Calculated properties

crystal & symmetry & functional & E$_f$ [eV per atom] \\
\hline
PN$_4$H$_8$Cl & #60 & r²SCAN+rVV10 & -0.55 \\